* Hf-Ga-Sn compound Hf<sub>6</sub>GaSn (#200): r²SCAN energy above the convex hull 113 meV per atom, cohesive energy 5.75 eV per atom, DOS(E<sub>F</sub>) 0.86 per eV per atom, Sommerfeld constant without mass enhancement 16.24 mJ/(mol K²), crystal density 12.53 g/cc, energy of formation including the spin-orbit interaction -0.215 eV per atom
* tantalum platinum sulfide TaPtS<sub>5</sub> (#63): r²SCAN+rVV10 energy above the convex hull 63 meV per atom, cohesive energy 4.94 eV per atom, DOS(E<sub>F</sub>) 0.19 per eV per atom, Sommerfeld constant without mass enhancement 3.08 mJ/(mol K²), crystal density 6.44 g/cc, energy of formation including the spin-orbit interaction -0.676 eV per atom
* thorium iron carbide ThFe<sub>2</sub>C<sub>2</sub> (#139): r²SCAN energy above the convex hull 180 meV per atom, cohesive energy 6.16 eV per atom, DOS(E<sub>F</sub>) 0.44 per eV per atom, Sommerfeld constant without mass enhancement 5.20 mJ/(mol K²), crystal density 10.21 g/cc, energy of formation including the spin-orbit interaction -0.053 eV per atom
* Ni-Pt-Cu compound NiPtCu<sub>2</sub> (#12): r²SCAN energy above the convex hull 43 meV per atom, cohesive energy 4.62 eV per atom, DOS(E<sub>F</sub>) 0.46 per eV per atom, Sommerfeld constant without mass enhancement 4.36 mJ/(mol K²), crystal density 12.88 g/cc, energy of formation including the spin-orbit interaction -0.092 eV per atom
* Mg-Zr-Pd compound MgZr<sub>4</sub>Pd<sub>5</sub> (#123): r²SCAN energy above the convex hull 74 meV per atom, cohesive energy 5.11 eV per atom, DOS(E<sub>F</sub>) 0.89 per eV per atom, Sommerfeld constant without mass enhancement 20.9 mJ/(mol K²), crystal density 8.45 g/cc
* La4InC (Cmcm): r²SCAN energy above the convex hull 82 meV per atom, cohesive energy 4.62 eV per atom, DOS(E<sub>F</sub>) 0.78 per eV per atom, Sommerfeld constant without mass enhancement 10.98 mJ/(mol K²), crystal density 6.14 g/cc
* zirconium palladium germanide ZrPdGe (#62): r²SCAN energy above the convex hull 0.0 meV per atom, cohesive energy 5.51 eV per atom, DOS(E<sub>F</sub>) 0.06 per eV per atom, Sommerfeld constant without mass enhancement 0.45 mJ/(mol K²), crystal density 8.73 g/cc
* Ba-La-In compound BaLaIn (#129): r²SCAN energy above the convex hull 39 meV per atom, cohesive energy 3.23 eV per atom, DOS(E<sub>F</sub>) 0.80 per eV per atom, Sommerfeld constant without mass enhancement 5.64 mJ/(mol K²), crystal density 5.28 g/cc
* La-Mg-Ag compound LaMg<sub>2</sub>Ag (#63): r²SCAN energy above the convex hull 0.0 meV per atom, cohesive energy 2.79 eV per atom, DOS(E<sub>F</sub>) 0.58 per eV per atom, Sommerfeld constant without mass enhancement 5.48 mJ/(mol K²), crystal density 4.84 g/cc
* Ag2CuNpO6 (C2/m): r²SCAN+U energy above the convex hull 78 meV per atom, DOS(E<sub>F</sub>) 0.27 per eV per atom, Sommerfeld constant without mass enhancement 6.3 mJ/(mol K²), crystal density 7.70 g/cc, energy of formation including the spin-orbit interaction -1.451 eV per atom
* NiSnS (Pca21): r²SCAN energy above the convex hull 6 meV per atom, cohesive energy 4.04 eV per atom, DOS(E<sub>F</sub>) 0.10 per eV per atom, Sommerfeld constant without mass enhancement 0.69 mJ/(mol K²), crystal density 6.81 g/cc, energy of formation including the spin-orbit interaction -0.413 eV per atom
* Sr-Ca-Pd-Sn compound Sr<sub>2</sub>CaPd<sub>4</sub>Sn<sub>3</sub> (#115): r²SCAN energy above the convex hull 28 meV per atom, cohesive energy 3.95 eV per atom, DOS(E<sub>F</sub>) 0.56 per eV per atom, Sommerfeld constant without mass enhancement 13.2 mJ/(mol K²), crystal density 6.88 g/cc, energy of formation including the spin-orbit interaction -0.761 eV per atom
* MgAgAu2Zn (P21/m): r²SCAN energy above the convex hull 44 meV per atom, cohesive energy 2.88 eV per atom, DOS(E<sub>F</sub>) 0.24 per eV per atom, Sommerfeld constant without mass enhancement 2.80 mJ/(mol K²), crystal density 11.72 g/cc, energy of formation including the spin-orbit interaction -0.309 eV per atom
* Y3Ir2Ge2 (Pbcm): r²SCAN energy above the convex hull 0.0 meV per atom, cohesive energy 5.90 eV per atom, DOS(E<sub>F</sub>) 0.49 per eV per atom, Sommerfeld constant without mass enhancement 7.98 mJ/(mol K²), crystal density 9.02 g/cc, energy of formation including the spin-orbit interaction -0.981 eV per atom
* Ca2AgGe2Si (Fmmm): r²SCAN energy above the convex hull 3 meV per atom, cohesive energy 3.78 eV per atom, DOS(E<sub>F</sub>) 0.15 per eV per atom, Sommerfeld constant without mass enhancement 2.16 mJ/(mol K²), crystal density 4.48 g/cc
* Y-Ni-Rh-Ga compound Y<sub>2</sub>NiRh<sub>3</sub>Ga<sub>4</sub> (#115): r²SCAN energy above the convex hull 39 meV per atom, cohesive energy 4.84 eV per atom, DOS(E<sub>F</sub>) 0.46 per eV per atom, Sommerfeld constant without mass enhancement 10.8 mJ/(mol K²), crystal density 7.91 g/cc
* La2SiN3 (Cmce): r²SCAN energy above the convex hull 35 meV per atom, cohesive energy 5.99 eV per atom, DOS(E<sub>F</sub>) 0.31 per eV per atom, Sommerfeld constant without mass enhancement 4.38 mJ/(mol K²), crystal density 6.44 g/cc
* Rh2TaIn (P4/mmm): r²SCAN energy above the convex hull 1 meV per atom, cohesive energy 5.85 eV per atom, DOS(E<sub>F</sub>) 0.56 per eV per atom, Sommerfeld constant without mass enhancement 5.32 mJ/(mol K²), crystal density 12.94 g/cc, energy of formation including the spin-orbit interaction -0.539 eV per atom
* BaPt2Ge2 (Cmcm): r²SCAN energy above the convex hull 20 meV per atom, cohesive energy 5.06 eV per atom, DOS(E<sub>F</sub>) 0.27 per eV per atom, Sommerfeld constant without mass enhancement 3.15 mJ/(mol K²), crystal density 9.65 g/cc, energy of formation including the spin-orbit interaction -0.806 eV per atom
* Fe2PdSe4 (C2/m): r²SCAN energy above the convex hull 82 meV per atom, cohesive energy 3.68 eV per atom, DOS(E<sub>F</sub>) 0.61 per eV per atom, Sommerfeld constant without mass enhancement 10.01 mJ/(mol K²), crystal density 6.64 g/cc
* zirconium chromium phosphide ZrCrP (#129): r²SCAN energy above the convex hull 33 meV per atom, cohesive energy 5.19 eV per atom, DOS(E<sub>F</sub>) 0.47 per eV per atom, Sommerfeld constant without mass enhancement 3.30 mJ/(mol K²), crystal density 6.25 g/cc
* Ca-Ni-Al compound Ca<sub>3</sub>Ni<sub>4</sub>Al<sub>2</sub> (#12): r²SCAN energy above the convex hull 32 meV per atom, cohesive energy 3.89 eV per atom, DOS(E<sub>F</sub>) 0.57 per eV per atom, Sommerfeld constant without mass enhancement 12.06 mJ/(mol K²), crystal density 4.01 g/cc
* Ca-Zn-Ga compound Ca<sub>3</sub>Zn<sub>3</sub>Ga<sub>8</sub> (#71): r²SCAN energy above the convex hull 46 meV per atom, cohesive energy 2.79 eV per atom, DOS(E<sub>F</sub>) 0.26 per eV per atom, Sommerfeld constant without mass enhancement 8.7 mJ/(mol K²), crystal density 5.52 g/cc
* NbMnAl2 (P4/mmm): r²SCAN energy above the convex hull 11 meV per atom, cohesive energy 4.56 eV per atom, DOS(E<sub>F</sub>) 0.27 per eV per atom, Sommerfeld constant without mass enhancement 2.56 mJ/(mol K²), crystal density 5.37 g/cc